DFT results

Calculations on Mo2N (space group R-3m) (at 8 GPa) with DFT-HSE06 yield an average DOS within approximately ±0.2 eV of the Fermi level of 0.381 states/eV per atom and an average vF of 5.079 10⁵ m/s. With G0W0 from r2SCAN (with r2SCAN's spin-orbit coupling added), we obtain for germanium(II) selenide (space group R-3m, rhombohedral) a computed lowest direct G₀W₀ quasiparticle gap including SOC of 0.64 eV and a computed ΔEg (direct minus fundamental, SOC-corrected G0W0) of 0.15 eV. Calculations on Ba7MnB6O18 (space group R-3, rhombohedral) with r2SCAN+U yield a Mn magnetic moment of 2.77 Bohr magnetons. Calculations on Sn4Ni5Co3 (space group P3m1, trigonal) with DFT-PBEsol (remark: doubtful) yield a net magnetic moment μ of 0.08 μB/atom. Calculations on Zn2PtMgSr (space group Imm2, orthorhombic) with DFT-r2SCAN yield an average Bader volume of Sr of 19.1 Å3, an average Bader volume of Mg of 7.5 Å3, an average Bader volume of Pt of 32.9 Å3 and an average Bader volume of Zn of 23.2 Å3. Calculations on TiPtS4 (space group P2/m, monoclinic) with r2SCAN+rVV10 shifted to the HSE06 gap yield a computed E_onset − Eg of 0.15 eV, an energy at which direct absorption first reaches 10 per micrometre of 1.46 eV, an α_dir(589 nm) of 26 per μm and an ideal PCE at 0.5 μm absorber thickness (direct transitions only) of 28.9 %. Calculations on Zn5Cu4Ni (space group P4/mmm, tetragonal) with DFT-r2SCAN yield a theoretical density of 8.66 g/cc. With DFT-r2SCAN, we obtain for Al24Pt9Sc4 (space group P-1, triclinic) a Sc-3d N(EF) per eV per Sc atom of 0.52, a Pt-5d N(EF) per eV per Pt atom of 0.092 and an Al-3p N(EF) per eV per Al atom of 0.15. With DFT-r2SCAN, we obtain for TiHfC (space group Pmmn, orthorhombic) a Hf-5d N(EF) per eV per Hf atom of 0.97, a Ti-3d N(EF) per eV per Ti atom of 0.52 and a C-2p N(EF) per eV per C atom of 0.059. Calculations on SnZnCu2SeS3 (space group P1, triclinic) with DFT-r2SCAN yield an E_form of -0.55 eV atom⁻¹. Calculations on Ti2VGe (space group P4/mmm) with DFT-r2SCAN yield a volume scaling exponent of the magnetic moment of 3.46 and a K of 122 GPa. With r2SCAN+rVV10, we obtain for TiH2Se2 (space group C2/m, monoclinic) a Re(ε) at 633 nm of 0.28 and an Im(ε) at 633 nm of 4.3. Calculations on Pt5CaSi3 (space group Cmcm, orthorhombic) with DFT-HSE06 yield a computed band gap of 0.00 eV. Calculations on BiAu2In (space group Pmmn, orthorhombic) with DFT-r2SCAN yield a min. optical phonon freq. at Γ (imag. as negative) of 25.02 1/cm. Calculations on Sn8Ge7WF48 (space group Fmmm, orthorhombic) with r2SCAN0 yield a theoretical density of 3.63 g/cc and a ΔE vs. competing phases of 48 meV/atom. With DFT-r2SCAN, we obtain for K2ThMo3O12 (space group C2/c) an average Bader volume of K of 19.8 Å3, an average Bader volume of Th of 17.4 Å3, an average Bader volume of Mo of 10.0 Å3 and an average Bader volume of O of 16.4 Å3. Calculations on MnCuNa2Br6 (space group P1, triclinic) with r2SCAN+U+rVV10 shifted to the HSE06 gap yield a computed E_onset − Eg of 0.05 eV, an energy at which direct absorption first reaches 10 per micrometre of 2.74 eV, an α_dir(589 nm) of 8.9 per μm and an ideal PCE at 0.5 μm absorber thickness (direct transitions only) of 25.1 %. Calculations on SnAs2O4 (space group P2_1/c, monoclinic) (at a temperature of 300 K) with DFT-r2SCAN yield a lattice thermal conductivity κL in the a direction of 1.1 W/(m K), a b-axis lattice thermal conductivity of 0.96 W/(m K) and a lattice thermal conductivity along [001] of 0.94 W/(m K). Calculations on Sc2YAs3 (space group Immm, orthorhombic) with DFT-r2SCAN yield an E_form of -1.64 eV atom⁻¹. Calculations on MnV3Ta2 (space group R-3m, rhombohedral) with DFT-r2SCAN yield a computed band gap of 0.00 eV. Calculations on Pd4Ca2As3P (space group P-4m2, tetragonal) with DFT-r2SCAN yield a λ at the reflectance dip of 430 nm and a dip reflectivity R_dip of 27 %. Calculations on Ta3NbZn8 (space group P3m1) with DFT-r2SCAN yield an average QTAIM charge of Ta of 0.62 e, an average QTAIM charge of Nb of 0.69 e and an average QTAIM charge of Zn of -0.32 e. Calculations on N on O's site in C4H12CaO10 (space group P-1) (site 2i at 0.18 0.52 0.41) with r2SCAN+rVV10 with HSE06 band edges (remark: further charges may be stable) yield a PL FWHM (300 K, electron capture, initial charge 0) of 1.14 eV. With DFT-r2SCAN, we obtain for RuBiTe (space group P2_1/c, monoclinic) (at a temperature of 600 K) a phonon frequency at 50% of cumulative κ_lat (grain size 100 nm) of 57 1/cm and a phonon frequency at 90% of cumulative κ_lat (grain size 100 nm) of 121 1/cm.